We ran r2SCAN on the monoclinic ScGa$_{3}$N$_{4}$(11-1) surface [Cm, No. 8] and found that its surface energy is 1.61 J/m2. We ran r2SCAN on monoclinic Sr$_{2}$Mg$_{6}$Zn [C2/m, No. 12] and found that its states at the Fermi level is 0.51 per eV per atom. We ran LDA on YCuSe2 [C2/m] and found that its volume is 21.5 Å³/atom. We ran r2SCAN on monoclinic K$_{3}$Cr$_{11}$S$_{18}$ [C2/m, No. 12] (temp. 600 K) and found that its lattice thermal conductivity is 2.2 W/(m K), its isotopically pure lattice thermal conductivity is 2.2 W/(m K), its lattice thermal conductivity in 100 nm grains is 1.9 W/(m K), its lattice thermal diffusivity is 1.0 mm²/s, its isochoric heat capacity is 2.13 MJ/(m³ K) and its heat capacity weighted anharmonic linewidth percent of frequency is 2.4. We ran r2SCAN+rVV10 on PrP [Fm-3m] (remark: metallic, and in good metals electrons carry most of the heat) and found that its bulk over shear modulus is 1.49, its longitudinal sound speed is 5.35 km/s, its transverse sound speed is 3.19 km/s, its mean sound speed is 3.53 km/s, its Debye temperature is 354 K and its minimum lattice thermal conductivity is 0.74 W/(m K). We ran r2SCAN on hexagonal Ba$_{12}$Cl$_{5}$F$_{19}$ [P-62m, No. 189] and found that its energy above hull is 5 meV/atom, its cohesive energy is 5.27 eV/atom and its density is 4.96 g/cm³. When tetragonal CsSrHF$_{2}$ [P4/mmm, No. 123] is calculated with r2SCAN shifted to the HSE06 gap, the onset of direct absorption at 1 per μm is 5.25 eV, the calculated onset above band gap is 0.22 eV, the onset of direct absorption at 10 per μm is 5.57 eV, the direct absorption at 589 nm is 0.00 per μm and the efficiency of an ideal solar cell 0.5 μm thick by direct absorption is 0.0 %. When orthorhombic ScSi$_{3}$ [Cmcm, No. 63] is calculated with r2SCAN, the density is 2.82 g/cm³, the energy above competing phases is 166 meV/atom, the cohesive energy is 4.78 eV/atom and the states at Fermi level is 0.34 per eV per atom.